Simulation summary

Within HISS, AlFe₂ (space group I4/mcm) (remark: another spin order may be lower) is found to have a net moment per formula unit of 5.51 μB.

Within optPBE-vdW, NiCsBr₃ (space group P6₃/mmc) (remark: other calculations of this phase find no net moment) is found to have a net moment per formula unit of 2.0 μB.

Within DFT (r2SCAN), ZrSbH (space group P-6m2) is found to have a net moment per formula unit of 0.00 μB.

Within r²SCAN+U, CrMnO₃ (space group Cc) (remark: the magnetic order is undecided) is found to have a net moment per formula unit of 1.0 μB.

Mo₃Fe₂O₈ (space group P6₃mc) was studied in LAK (remark: in its own antiferromagnetic order), where its net moment per formula unit equals 0.00 μB.

Within DFT-PBEsol, FeMgO₂ (space group P4/mmm) (remark: another spin order may be lower) is found to have a net moment per formula unit of 3.99 μB.

Within r²SCAN+rVV10, Ac2OsIrI (space group P-6m2) (remark: the magnetic order is undecided) is found to have a net moment per formula unit of 0.00 μB.

Al₃Mn₄Ta (space group P4/mmm) was studied in AM05 (remark: another spin order may be lower), where its net moment per formula unit equals 6.04 μB.

Within DFT (r2SCAN), Ga₃Y₅ (space group P6₃/mcm) is found to have a net moment per formula unit of 0.89 μB.

Within DFT (r2SCAN), Zn₁₀YCa (space group Pmmm) is found to have a net moment per formula unit of 0.00 μB.

Within DFT (r2SCAN), Ti4Zn3Al2 (space group C2/m) is found to have a net moment per formula unit of 0.00 μB.

Ni2PtCu (space group I4/mmm) was studied in DFT (r2SCAN), where its net moment per formula unit equals 1.7 μB.

Ca2MnNbO6 (space group P21/c) was studied in DFT (r2SCAN), where its net moment per formula unit equals 0.00 μB.

Within DFT (r2SCAN), Rh₃Se₈ (space group R3̄) is found to have a net moment per formula unit of 0.00 μB.

Within DFT (r2SCAN), Ta2Nb (space group P-3m1) is found to have a net moment per formula unit of 0.00 μB.

Within r²SCANh, Na₂NbO₆As (space group C2/c) is found to have a net moment per formula unit of 0.00 μB.